Q: What does DFT (PBEsol) give for triclinic VTi2HfO8 (space group #2) (remark: another spin order may be lower)?
A: The total spin moment per formula unit is 1.00 μB.

Task: estimate the r2SCAN+U result for triclinic MoFe3O6 (space group #2).
Answer: total spin moment per formula unit 2.0 μB

Q: What does r2SCAN+rVV10 give for La2H3 (space group P-3m1)?
A: The total spin moment per formula unit is 0.84 μB.

Task: estimate the r2SCAN meta-GGA result for orthorhombic Ho2S3 (space group #62) (remark: 4f moments left out).
Answer: total spin moment per formula unit 0.00 μB

Q: What does HSE06 hybrid DFT give for monoclinic Al4Fe3 (space group #12) (remark: other calculations of this phase find no net moment)?
A: The total spin moment per formula unit is 6.50 μB.

Q: What does DFT (PBEsol) give for tetragonal Zn2EuGe2 (space group #129) (remark: other calculations of this phase find no net moment)?
A: The total spin moment per formula unit is 6.87 μB.

Q: What does r2SCAN+rVV10 give for CsPt5GaBi2 (space group P4/mmm)?
A: The total spin moment per formula unit is 0.00 μB.

Task: estimate the HSEsol result for orthorhombic NbZrO3N (space group #29).
Answer: total spin moment per formula unit 0.00 μB

Task: estimate the r2SCAN meta-GGA result for monoclinic ZnCu2SiSe3S (space group #8).
Answer: total spin moment per formula unit 0.00 μB

Q: What does vdW-DF3-opt2 give for tetragonal AgSrCl (space group #129)?
A: The total spin moment per formula unit is 0.00 μB.

Task: estimate the r2SCAN meta-GGA result for CaLa2IrO6 (space group C2/c).
Answer: total spin moment per formula unit 0.00 μB

Task: estimate the r2SCAN+rVV10 result for rhombohedral Bi2BaNa4 (space group #166).
Answer: total spin moment per formula unit 0.00 μB

Q: What does r2SCAN+U give for hexagonal W3Mg2O8 (space group #186)?
A: The total spin moment per formula unit is 0.00 μB.

Q: What does r2SCAN meta-GGA give for orthorhombic Ag10Mg3Y4 (space group #64)?
A: The total spin moment per formula unit is 0.00 μB.

Q: What does r2SCAN+rVV10 give for hexagonal YCsSe2 (space group #194)?
A: The total spin moment per formula unit is 0.00 μB.

Task: estimate the r2SCAN meta-GGA result for rhombohedral Fe12P5 (space group #155).
Answer: total spin moment per formula unit 24.37 μB